DFT results

HSE06 run on orthorhombic KNbO3, under 7.5 GPa finished: longest Nb bond length in the first coordination shell = 2.088 angstrom, volume change = -5.158 %